Simulation summary

Cu15CdGa4 [P4/mmm] by DFT-PBEsol => volumetric mass density 9.10 g/cm^3, energy relative to competing phases 24 meV/atom, DOS at E_F 0.30 per eV per atom
NdNi₄Si [Cmmm] by DFT-r2SCAN => volumetric mass density 8.16 g/cm^3, energy relative to competing phases -37 meV/atom, DOS at E_F 0.64 per eV per atom
BiSbSe₃ [C2/m] by DFT-PBEsol => volumetric mass density 7.008 g/cm^3, average nearest-neighbor distance 2.696 Å, length of lattice vector a 17.46 Å, b-axis length 4.066 Å, cell length c 7.670 Å, angle β between the conventional lattice vectors a and c 98.84 deg
LiBaYTe3 [Cmcm] by DFT-r2SCAN => volumetric mass density 5.22 g/cm^3, cohesive energy (E_coh) 4.17 eV atom⁻¹
amorphous Si38Al37P25 oxide by r2SCAN+rVV10 (remark: a learned potential made the glass) => gravimetric density 2.472 g/cm^3, elastic modulus 70.551 GPa, average cation CN 4.073, average bond length d_avg 1.652 Å, ΔE_form -2.886 eV atom⁻¹
Bi₂PdIrO₈ [P2/m] by DFT-r2SCAN => volumetric mass density 8.90 g/cm^3
Ta₂As₃ [C2/m] by DFT-r2SCAN => volumetric mass density 11.08 g/cm^3, energy relative to competing phases 53 meV/atom, cohesive energy (E_coh) 5.43 eV atom⁻¹, DOS at E_F 0.22 per eV per atom
amorphous Pd₀.₄Cu₀.₃P₀.₂Ni₀.₁ by DFT-r2SCAN (remark: a learned potential made the glass) => specific mass 9.11 g/cm^3
Rb₂Pb₂AsP [R3m] by DFT-HSE06 => volumetric mass density 5.518 g/cm^3, average nearest-neighbor distance 2.970 Å, length of lattice vector a 4.248 Å, cell length c 39.93 Å, mean distance d_avg of the 3 nearest atoms from the Rb site 3.341 Å
amorphous Ti₀.₃Nb₀.₂₇Zr₀.₂₄Si₀.₁₉O₂.₁₃₅ by r2SCAN+rVV10 (remark: a learned potential made the glass) => specific mass 4.19 g/cm^3
PdAg₂Au₂ [C2/m] by DFT-r2SCAN => volumetric mass density 14.14 g/cm^3, energy relative to competing phases 2 meV/atom, cohesive energy (E_coh) 3.45 eV atom⁻¹, DOS at E_F 0.27 per eV per atom
amorphous S₃₁Sn₇Te₆₂ by r2SCAN+rVV10 (remark: a learned potential made the glass) => gravimetric density 4.957 g/cm^3, elastic modulus 18.923 GPa, mean coordination 2.363, average bond length d_avg 2.642 Å, ΔE_form 0.048 eV atom⁻¹
Be₂TeSe [Pna2₁] by r2SCAN+rVV10 => volumetric mass density 4.75 g/cm^3, energy relative to competing phases 32 meV/atom, cohesive energy (E_coh) 3.92 eV atom⁻¹
Cu₅Au₃Te [P4/nmm] by DFT-r2SCAN => volumetric mass density 12.44 g/cm^3, energy relative to competing phases 32 meV/atom, cohesive energy (E_coh) 3.59 eV atom⁻¹, DOS at E_F 0.26 per eV per atom
InGa₂Ge [P4/mmm] by DFT-r2SCAN => volumetric mass density 6.698 g/cm^3, average nearest-neighbor distance 3.014 Å, length of lattice vector a 4.486 Å, cell length c 4.027 Å, mean distance d_avg of the 14 nearest atoms from the Ge site 3.204 Å
Co₅Rh₆Al₅ [Pmma] by DFT-PBEsol => volumetric mass density 8.77 g/cm^3, DOS at E_F 0.42 per eV per atom
La₃NiO₄ [P3̄m1] by DFT-r2SCAN => volumetric mass density 6.74 g/cm^3, energy relative to competing phases 17 meV/atom, cohesive energy (E_coh) 6.57 eV atom⁻¹, DOS at E_F 0.10 per eV per atom
Ag2TeS2 [C2/m] by r2SCAN+rVV10 => volumetric mass density 6.24 g/cm^3, energy relative to competing phases 112 meV/atom, cohesive energy (E_coh) 2.97 eV atom⁻¹, DOS at E_F 0.19 per eV per atom
KLi₃TiO₄ [P1̄] by DFT-r2SCAN => volumetric mass density 2.71 g/cm^3, energy relative to competing phases -29 meV/atom, cohesive energy (E_coh) 4.94 eV atom⁻¹
TiV2Si [P42/mmc] by DFT-PBEsol => volumetric mass density 5.54 g/cm^3, energy relative to competing phases 85 meV/atom, DOS at E_F 1.52 per eV per atom
La₂GaSi₃ [Pmm2] by DFT-r2SCAN => volumetric mass density 5.41 g/cm^3
double perovskite Sr₂YbSbO₆ by DFT-r2SCAN => volumetric mass density 6.81 g/cm^3
LiLa₃Ti₄O₁₂ [Cm] by r2SCAN+rVV10 => volumetric mass density 5.70 g/cm^3, energy relative to competing phases 15 meV/atom, cohesive energy (E_coh) 6.92 eV atom⁻¹, DOS at E_F 0.25 per eV per atom
Sc₃Al₄Ge₂ [P6̄2m] by DFT-r2SCAN => volumetric mass density 3.993 g/cm^3, average nearest-neighbor distance 2.656 Å, length of lattice vector a 6.867 Å, cell length c 3.952 Å, mean distance d_avg of the 11 nearest atoms from the Sc site 2.992 Å
GeO2 [Pm] by DFT-r2SCAN => volumetric mass density 5.61 g/cm^3, cohesive energy (E_coh) 4.93 eV atom⁻¹ [experiment: GeO2 (rutile, P42/mnm): cohesive energy = 340.9 kcal/mol; GeO2 (α, tetragonal, P42/mnm): density = 6.239 g/cm³ (293 K)]
YVO₃ [Pnma] by r2SCAN+U => volumetric mass density 5.53 g/cm^3, energy relative to competing phases -48 meV/atom
Co₃Sn₄Ge₃ [Im3̄m] by DFT-r2SCAN => volumetric mass density 8.26 g/cm^3, energy relative to competing phases 269 meV/atom, cohesive energy (E_coh) 3.68 eV atom⁻¹, DOS at E_F 0.44 per eV per atom
CoNi₇ [Cmmm] by DFT-r2SCAN => volumetric mass density 9.199 g/cm^3, average nearest-neighbor distance 2.455 Å, length of lattice vector a 4.934 Å, b-axis length 13.94 Å, cell length c 4.933 Å, mean distance d_avg of the 12 nearest atoms from the Ni site 2.465 Å
Sm₂PbO [P4/nmm] by DFT-r2SCAN => volumetric mass density 9.04 g/cm^3, energy relative to competing phases -6 meV/atom, DOS at E_F 0.23 per eV per atom
amorphous Sn₀.₄₉Zn₀.₂₆Al₀.₁₈In₀.₀₇O₁.₆₁₅ by r2SCAN+rVV10 (remark: a learned potential made the glass) => specific mass 5.96 g/cm^3
osmium disilicide [Cmce] by DFT-r2SCAN => volumetric mass density 9.66 g/cm^3, energy relative to competing phases -105 meV/atom, cohesive energy (E_coh) 6.30 eV atom⁻¹ [experiment: density = 9.66 g/cm³ (orthorhombic, X-ray density, X-ray diffraction)]
Zn₃BeS₄ [P4̄3m] by DFT-r2SCAN => volumetric mass density 3.81 g/cm^3, energy relative to competing phases 20 meV/atom, cohesive energy (E_coh) 3.53 eV atom⁻¹